| Compound | Symmetry | System | Method | Remark | Result |
|---|---|---|---|---|---|
| Ba2HfO4 | I4/mmm | Cl on O's site, site 4e at 0 0 0.16 | r2SCAN with HSE06 band edges | further charges may be stable | (1+/0) defect level above the top of the valence band 4.84 eV; (1+/0) defect level below the bottom of the conduction band 0.01 eV |
| leiteite ZnAs₂O₄ | - | substitutional lithium impurity at the zinc site (Li_Zn) | DD-RSH-CAM | further charges may be stable | (0/1-) defect level above the top of the valence band 1.64 eV; (0/1-) defect level below the bottom of the conduction band 4.37 eV |
| La2 S5 Sn1 | Pbam, no. 55 | antisite lanthanum on the tin sublattice (La_Sn) | r2SCAN with HSE06 band edges | further charges may be stable | (0/1-) defect level above the top of the valence band 0.27 eV; (0/1-) defect level below the bottom of the conduction band 0.32 eV |
| bixbyite In₂O₃ | Ia-3, no. 206 | vacancy–fluorine complex (V_In–Fᵢ) | HSE06 hybrid DFT | v_In–F_i(0) can rearrange into a lower defect; the host may rearrange around v_In–F_i(0); v_In–F_i(-2) can rearrange into a lower defect; the host may rearrange around v_In–F_i(-2); v_In–F_i can rearrange into a lower defect | (0/2-) defect level above the top of the valence band 1.90 eV; (0/2-) defect level below the bottom of the conduction band 0.70 eV |
| Na3NdSc2Te6 | C2/m | Nd on Na's site, site 2a at 0 0 0 | HSE06 hybrid DFT | further charges may be stable; 4f levels left out | (2+/1+) defect level above the top of the valence band 1.40 eV; (2+/1+) defect level below the bottom of the conduction band 0.12 eV; (1+/0) defect level above the top of the valence band 1.49 eV; (1+/0) defect level below the bottom of the conduction band 0.03 eV |
| La₄₀O₆₀ glass (at.%) | - | cobalt interstitial (Coᵢ), mean of the individual site values | HSE06 hybrid DFT | this method failed its lab check; a learned potential made the glass | (1+/0) defect level above the top of the valence band 3.98 eV; (1+/0) defect level below the bottom of the conduction band 0.79 eV |
| Ag2Ti4O9 | C2/m | interstitial Ag | r2SCAN with HSE06 band edges | - | (1+/0) defect level above the top of the valence band 3.05 eV; (1+/0) defect level below the bottom of the conduction band 0.12 eV |
| t-ZrO₂ | - | substitutional beryllium impurity at the zirconium site (Be_Zr) | r2SCAN with HSE06 band edges | further charges may be stable | (0/2-) defect level above the top of the valence band 1.54 eV; (0/2-) defect level below the bottom of the conduction band 4.17 eV |
| monoclinic Ga₂O₃ | - | beryllium–titanium complex (Be_Ga–Ti_Ga) | PBE0 | - | (1+/0) defect level above the top of the valence band 1.05 eV; (0/1-) defect level above the top of the valence band 4.45 eV |
| Al1 Cu2 In1 Te4 | I-42m, no. 121 | substitutional fluorine impurity at the tellurium site (F_Te) | r2SCAN+rVV10 with HSE06 band edges | - | (1+/1-) defect level above the top of the valence band 0.50 eV; (1+/1-) defect level below the bottom of the conduction band 0.69 eV |
| 4H-SiC | - | gallium–sulfur complex (Ga_Si–S_C) | r2SCAN meta-GGA | - | (1+/0) defect level above the top of the valence band 2.46 eV |
| Bi6 O18 Te1 Ti3 | P1, no. 1 | titanium vacancy (V_Ti), Wyckoff position 1a (0.36, 0.04, 0.78) | HSE06 hybrid DFT | - | (2-/4-) defect level above the top of the valence band 1.56 eV; (2-/4-) defect level below the bottom of the conduction band 2.18 eV |
| CdCON₂H₄Cl₂ | P-1, no. 2 | chlorine self-interstitial (Clᵢ) | HSE06 hybrid DFT | - | (1+/1-) defect level above the top of the valence band 2.00 eV; (1+/1-) defect level below the bottom of the conduction band 3.26 eV |
| S1 Se1 Si1 | C2/m, no. 12 | substitutional fluorine impurity at the sulfur site (F_S) | r2SCAN+rVV10 with HSE06 band edges | - | (1+/0) defect level above the top of the valence band 1.15 eV; (1+/0) defect level below the bottom of the conduction band 2.00 eV; (0/1-) defect level above the top of the valence band 2.09 eV; (0/1-) defect level below the bottom of the conduction band 1.05 eV |
| MgGa2SnAs4 | I-42m | O on As's site | r2SCAN+rVV10 with HSE06 band edges | - | (1+/1-) defect level above the top of the valence band 0.63 eV; (1+/1-) defect level below the bottom of the conduction band 0.54 eV |
| C₁₂H₁₂Br₂CdN₂O₂ | P-1, no. 2 | substitutional sulfur impurity at the oxygen site (S_O) | r2SCAN+rVV10 with HSE06 band edges | - | (2+/0) defect level above the top of the valence band 0.00 eV; (2+/0) defect level below the bottom of the conduction band 3.48 eV |